Simulation summary

Crystal  Symmetry  Functional  Result
Bi2SiTe5  P-1, #2  r²SCAN+rVV10  cell volume 2176 Å³; number of atoms in the cell 64; volume per atom 34.00 Å³
Mg6SiGe3  Amm2, #38  PET-OMAD-S (machine-learned potential)  unit cell volume 391.5 Å³; number of formula units Z 2; volume per atom 19.57 Å³
MnPd4Au  P-1, #2  SevenNet-l3i5 (machine-learned potential)  volume of the unit cell 93.99 Å³; number of atoms in the cell 6
Pb5C4Ge  Cm, #8  LDA  cell volume (20 atoms) 381.7 Å³